DFT results

- LiBeP (space group No. 129): DFT-r2SCAN volume of the conventional unit cell 78.99 Å³, number of formula units Z 2
- CdScInO4 (space group R3m): SevenNet-0 (machine-learned potential) volume of the conventional unit cell (hexagonal axes, 21 atoms) 298.4 Å³
- PtSnSe (space group No. 198): r2SCAN+rVV10 volume of the conventional unit cell 249.1 Å³, number of formula units Z 4, volume per atom 20.76 Å³
- Ag<sub>2</sub>InGaSSe<sub>3</sub> (space group No. 1): DFT-HSE06 volume of the conventional unit cell 206.1 Å³, number of atoms in the cell 8, volume per atom 25.77 Å³
- Sn3Si4Ge7 (space group Cm): DFT-PBEsol volume of the conventional unit cell 676.7 Å³, number of atoms in the cell 28, volume per atom 24.17 Å³
- La<sub>2</sub>MnAlO<sub>6</sub> (space group No. 123): MACE-MPA-0 (machine-learned potential) volume of the conventional unit cell (Z = 1) 116.6 Å³
- tetragonal BiOI: r2SCAN+rVV10 volume of the conventional unit cell (Z = 2) 147.8 Å³, volume per atom 24.63 Å³
- Sr4Cl5F3 (space group P-43m): DFT-PBEsol volume of the conventional unit cell (12 atoms) 284.5 Å³
- Hg<sub>6</sub>SSe<sub>5</sub> (space group No. 8): DFT-r2SCAN volume of the conventional unit cell 697.9 Å³, number of formula units Z 2
- SrMg3SiN4 (space group I41/a): RPBE volume of the conventional unit cell 1889 Å³, number of atoms in the cell 144, volume per atom 13.12 Å³
- Ag2CO3 (space group P21/m): PET-OMat-S+D3(BJ) (machine-learned potential) volume of the conventional unit cell (Z = 2) 150.6 Å³
- RbSc5Te7Se (space group Cm): PET-OMat-S (machine-learned potential) volume of the conventional unit cell 882.9 Å³, number of formula units Z 2, volume per atom 31.53 Å³
- PbSiCSn (space group No. 156): PET-OMat-S (machine-learned potential) volume of the conventional unit cell (4 atoms) 90.17 Å³
- MgNi<sub>5</sub>As<sub>2</sub> (space group No. 71): DFT-r2SCAN volume of the conventional unit cell 210.6 Å³, number of atoms in the cell 16
- ScBiO<sub>3</sub> (space group No. 161): DFT-PBEsol volume of the conventional unit cell (hexagonal axes, Z = 6) 403.6 Å³
- Sc6Co5 (space group I4/mmm): DFT-PBEsol volume of the conventional unit cell (Z = 2) 341.9 Å³
- HfSn3Zr4N2 (space group Fmmm): DFT-r2SCAN volume of the conventional unit cell (40 atoms) 778.7 Å³
- stannite CuZn<sub>2</sub>GaS<sub>4</sub>: DFT-r2SCAN volume of the conventional unit cell 305.1 Å³, number of atoms in the cell 16, volume per atom 19.07 Å³
- In<sub>5</sub>P<sub>2</sub>Sb<sub>3</sub> (space group No. 71): DFT-r2SCAN volume of the conventional unit cell 504.8 Å³, number of formula units Z 2
- HfRuNiSi<sub>2</sub> (space group No. 119): vdW-DF-C09 volume of the conventional unit cell (10 atoms) 143.0 Å³
- BaSrCa2P2O (space group I4mm): MACE-MPA-0+D3(BJ) (machine-learned potential) volume of the conventional unit cell (14 atoms) 337.0 Å³, volume per atom 24.07 Å³
- NbIrCoNi (space group No. 47): DFT-PBE volume of the conventional unit cell (Z = 1) 52.91 Å³, volume per atom 13.23 Å³
- beta-cristobalite SiO<sub>2</sub> (space group No. 122): DFT-r2SCAN volume of the conventional unit cell 180.4 Å³, number of formula units Z 4
- LaFe<sub>4</sub>Sb<sub>12</sub> (space group No. 204): r2SCAN0 volume of the conventional unit cell 805.8 Å³, number of formula units Z 2